* YTaPd6 in No. 123: DFT (r2SCAN) formation energy -0.68 eV per atom
* Sr2AgMoO6 in No. 14: DFT (r2SCAN) formation energy -2.24 eV per atom
* ScPaHf23Si7O64 in P1: DFT (r2SCAN) formation energy -3.61 eV per atom
* ZrWSn2Se4S4 in No. 2: BEEF-vdW formation energy -0.60 eV per atom
* BiSiF7 in P21: DFT (r2SCAN) formation energy -3.05 eV per atom
* KNaNbBr6 in No. 163: r2SCAN+rVV10 formation energy -1.39 eV per atom
* La2CdZnP2O2 in No. 115: hybrid DFT (HSE06) formation energy -1.96 eV per atom
* 3R-CuRhO2: DFT (r2SCAN) formation energy -0.80 eV per atom
* Al4NSb3 in No. 8: TPSS (remark: doubtful: it includes the strain energy of another functional's geometry) formation energy -0.05 eV per atom
* Mg3Pt2In2 in No. 166: MACE-MPA-0 (machine-learned potential) formation energy -0.57 eV per atom
* TbIG (terbium iron garnet): revTPSS formation energy -2.18 eV per atom
* ordered Ba0.5Sr1.5Si3 in No. 38: hybrid DFT (HSE06) (remark: doubtful: it includes the strain energy of another functional's geometry) formation energy -0.39 eV per atom
* MgZrNiPt in No. 216: DFT (r2SCAN) formation energy -0.69 eV per atom
* Sc2SbSe in No. 166: DFT (r2SCAN) formation energy -1.46 eV per atom
* In2Ga2AlP5 in No. 119: DFT (LDA) (remark: doubtful: it includes the strain energy of another functional's geometry) formation energy -0.35 eV per atom
* Zr6AuSn in No. 200: DFT (PBEsol) formation energy -0.44 eV per atom
* FeCo2Pd3 in Cmmm: DFT (r2SCAN) formation energy -0.03 eV per atom
* In3Se4 in R-3m, sheet, 1 layer: rVV10 formation energy -0.43 eV per atom
* CsS3 in P-1: r2SCAN+rVV10 formation energy -0.69 eV per atom
* Ba3La2ZnPb3 in No. 193: DFT (r2SCAN) formation energy -0.56 eV per atom
* Sc2SeSF2 in No. 25, (3,3) superlattice: hybrid DFT (HSE06) formation energy -2.84 eV per atom
* CdHgZn4S4Se2 in No. 8: hybrid DFT (HSE06) formation energy -0.79 eV per atom
* Zr3Pt2NiGa3 in No. 189: rev-vdW-DF2 (remark: doubtful: it includes the strain energy of another functional's geometry) formation energy -0.89 eV per atom
* Fe3Pt12Al in No. 123: DFT (r2SCAN) formation energy -0.40 eV per atom
* Ca5(BO3)3F in No. 8: revTPSS formation energy -3.01 eV per atom
* Cr2HfZr2S8 in No. 12: OFR2 (remark: doubtful: it includes the strain energy of another functional's geometry) formation energy -1.37 eV per atom
* GaSiAsSe in C2/m: vdW-DF3-opt2 formation energy -0.30 eV per atom
* CoNiCu in P3m1: DFT (r2SCAN) (remark: doubtful: it includes the strain energy of another functional's geometry) formation energy 0.06 eV per atom
* HfRu3N4 in No. 12: PET-MAD-S 1.6 (machine-learned potential) formation energy -0.17 eV per atom
* AgNi3Cu3Al in R3m: MACE-MPA-0 (machine-learned potential) formation energy -0.04 eV per atom
* Sr2FeAlO6 in No. 225: r2SCAN+U formation energy -2.58 eV per atom
* PrNi4B in No. 191: DFT (r2SCAN) formation energy -0.37 eV per atom